| crystal | symmetry | theory | result |
|---|---|---|---|
| tetragonal LuAsS | P4/nmm, no. 129 | r²SCAN | volume of the conventional unit cell 117.4 Å³; number of atoms in the cell 6 |
| monoclinic C14H16B2FeO4 | C2/m, no. 12 | r2SCAN+rVV10 | volume of the conventional unit cell (Z = 2) 637.1 Å³; volume per atom 8.610 Å³ |
| MnFe3N4 | Pc | MACE-MPA-0 (machine-learned potential) | volume of the conventional unit cell (Z = 2) 152.3 Å³ |
| orthorhombic VTe5 (vanadium telluride) | Cmcm, no. 63 | rVV10 | volume of the conventional unit cell 778.5 Å³; number of atoms in the cell 24; volume per atom 32.44 Å³ |
| orthorhombic Ba5B3O9Cl | C2221, no. 20 | r²SCAN | volume of the conventional unit cell (Z = 4) 1238 Å³; volume per atom 17.20 Å³ |
| tetragonal LiBaScAs2 (lithium barium scandium arsenide) | I-4m2, no. 119 | DFT-LDA | volume of the conventional unit cell 236.7 Å³; number of formula units Z 2 |
| monoclinic Pt-Cu-Zn compound PtCuZn4 | C2/m, no. 12 | r²SCAN | volume of the conventional unit cell 162.7 Å³; number of formula units Z 2; volume per atom 13.56 Å³ |
| rhombohedral ordered CoGe0.25Si0.75 | R3, no. 146 | DFT-LDA | volume of the conventional unit cell (hexagonal axes) 256.6 Å³; number of atoms in the cell 24 |